Simulation summary

We ran r²SCAN on tetragonal AgAlSe2 (silver aluminum selenide) (P-4m2) (-3% biaxial strain parallel to (001)) and found that its median optical transition energy is 5.973 eV, its elastic strain energy is 9.969 meV atom⁻¹ and its average in-plane normal stress (+ tensile, − compressive) is -2.216 GPa.